{"formula": "NiV2(NH3)2O6", "sg": "Pnma, No. 62", "xc": "DFT-HSE06", "theoretical least direct gap [eV]": 3.04}
{"formula": "NaPbZnCl5", "sg": "C2/c, No. 15", "xc": "r²SCAN+rVV10", "theoretical least direct gap [eV]": 3.76, "theoretical band gap with spin-orbit coupling [eV]": 3.32}
{"formula": "Cu2ZnF6", "sg": "Pnnm, No. 58", "xc": "r²SCAN+U", "theoretical least direct gap [eV]": 3.03}
{"formula": "TlCuIF2", "sg": "P2_1/m, No. 11", "xc": "DFT-HSE06", "theoretical least direct gap [eV]": 1.86}
{"formula": "NaPr(SeO4)2", "sg": "P-1, No. 2", "xc": "GW (G₀W₀@r²SCAN)", "remark": "4f levels left out", "theoretical least direct gap [eV]": 7.19, "quasiparticle weight at valence top": 0.78, "quasiparticle weight at conduction bottom": 0.84}
{"formula": "NaTlPo", "sg": "P4/nmm", "xc": "DFT-HSE06", "theoretical least direct gap [eV]": 1.38, "theoretical band gap with spin-orbit coupling [eV]": 0.65, "theoretical least direct gap with spin-orbit coupling [eV]": 0.89}
{"formula": "ordered Sc0.25Ga0.75N", "sg": "Cmc2_1, No. 36", "xc": "DFT-HSE06", "theoretical least direct gap [eV]": 3.62, "density [g/cm³]": 5.33, "energy above competing phases [meV/atom]": 118}
{"formula": "Gd3NbO7", "sg": "P-1, No. 2", "xc": "DFT-HSE06", "theoretical least direct gap [eV]": 4.33}
{"formula": "Y2SiAt2", "sg": "R-3m", "xc": "DFT-HSE06", "theoretical least direct gap [eV]": 0.94, "theoretical band gap with spin-orbit coupling [eV]": 0.07, "theoretical least direct gap with spin-orbit coupling [eV]": 0.90}
{"formula": "Cs3Ce3ThSe8", "sg": "R-3m, No. 166", "xc": "DFT-HSE06", "theoretical least direct gap [eV]": 2.94}
{"formula": "SiP2O7", "sg": "P-1", "xc": "DFT-r2SCAN", "theoretical least direct gap [eV]": 6.88}
{"formula": "NdBrCl2", "sg": "P2_1/m, No. 11", "xc": "DFT-HSE06", "remark": "4f levels left out", "theoretical least direct gap [eV]": 4.97}